DFT results

## Th3Au in Cmcm, (023) face
r²SCAN+rVV10 results
work function φ: 3.6 eV

## TiCoP in Pnma, (210) face, outermost layer P, subsurface Ti
r²SCAN results
work function φ: 4.3 eV

## Tb6CoTe2 in Pmc21, (001) face, outermost layer Tb, subsurface Tb and Te
r²SCAN+rVV10 results
work function φ: 2.9 eV

## RhCu2Al7 in P4/mnc, (113) surface
r²SCAN results
work function φ: 4.3 eV